Calculated properties

compound	space group	functional	result
Rh2InSn	I4/mmm	r²SCAN	interband ε2 (0.5 eV) 20; interband ε2 (0.75 eV) 33; interband ε2 (1 eV) 21; interband ε2 (1.25 eV) 15; interband ε2 (1.5 eV) 12; interband ε2 (2 eV) 16
C32H28CaO14PbS4	C2/m	r2SCAN+rVV10	nearest neighbours (H–C) 1.08 Å; nearest neighbours (C–O) 1.25 Å; nearest neighbours (C–C) 1.38 Å; nearest neighbours (O–S) 1.44 Å; nearest neighbours (Ca–O) 2.30 Å; nearest neighbours (Pb–O) 2.59 Å
Zn3H2Br4	Fdd2	HSE	formation energy -0.67 eV per atom
NiRhPtSn	F-43m	r²SCAN	mean spins with what they induce (Ni) 0.34 μB